Calculated properties

| formula | space group | system | functional | mean surface energy γ [J/m²] | mean surface stress (fxx + fyy)/2 (tension positive) [N/m] |
|---|---|---|---|---|---|
| HoCuAl (0001) | P-62m, No. 189 | top layer Ho3Cu, then Cu2Al3 and, on the other side, top layer Cu2Al3, then Ho3Cu | DFT-r2SCAN | 1.62 | 0.9 |
| Ta5B2P (101) | I4/mcm, No. 140 | top layer a half layer of Ta, then P and, on the other side, top layer a half layer of Ta, then B | DFT-r2SCAN | 3.33 | 3.1 |
| HfZrCN | R3m | (10-11) surface, ending in N over Hf and, on the other side, ending in Zr over C | DFT-r2SCAN | 2.82 | -0.3 |
| LaIr3Si7 (10-11) | R-3c, No. 167 | top layer Si, then IrSi | DFT-r2SCAN | 1.57 | 1.1 |
| Sc2HfAlC (101) | P4/mmm, No. 123 | top layer a half layer of ScHf, then ScAlC | DFT-r2SCAN | 2.23 | 1.4 |
| Ba3Lu4O9 (10-14) | R3, No. 146 | top layer Lu, then 2 O, BaO, Lu, O, O, Lu, BaO, 2 O, Lu and BaO and, on the other side, top layer BaO, then Lu | DFT-r2SCAN | 1.19 | 0.8 |
| cubic Laves phase PuNi2 (100) | Fd-3m, No. 227 | top layer 2 Ni, then Pu and, on the other side, top layer Pu, then 2 Ni | DFT-r2SCAN | 1.85 | 2.0 |
| Hf2GaC (10-11) | R-3m, No. 166 | top layer Ga, then Hf and, on the other side, top layer Hf, then C | DFT-r2SCAN | 2.36 | 0.9 |
| ScOsGe (11-20) | P-62m, No. 189 | top layer 2 Sc, then Os and, on the other side, top layer Sc, then 3 Ge | DFT-r2SCAN | 2.38 | 2.8 |
| HoAu3Al7 (01-12) | R-3c, No. 167 | top layer a half layer of Al, then Au, Al and Ho and, on the other side, top layer a half layer of Al, then Al and AuAl | DFT-r2SCAN | 1.46 | 1.0 |
| Ti8Al4CO3 | P-3m1 | (10-11) surface, ending in Ti over Al, Ti, C, Ti, Al, O and Ti and, on the other side, ending in Al over Ti, Ti, Al, O and Ti | DFT-r2SCAN | 1.76 | 1.4 |
| Zr2Ru3Sb2 | R3m | (01-12) surface, ending in half a plane of Ru over 2 Zr and, on the other side, ending in half a plane of Ru over 2 Sb | DFT-r2SCAN | 1.98 | 1.8 |